First-principles data

## AgMg$_{2}$F$_{5}$ (Cmcm), at T = 300 K
r2SCAN meta-GGA results
phonon frequency at which cumulative κ$_{lat}$ reaches 50% of the total: 48 cm^-1
phonon frequency at which cumulative κ$_{lat}$ reaches 90% of the total: 300 cm^-1

## Ag$_{3}$VSe$_{3}$S (R3m), at T = 300 K
r2SCAN+rVV10 results
phonon frequency at which cumulative κ$_{lat}$ reaches 50% of the total: 17 cm^-1
phonon frequency at which cumulative κ$_{lat}$ reaches 90% of the total: 49 cm^-1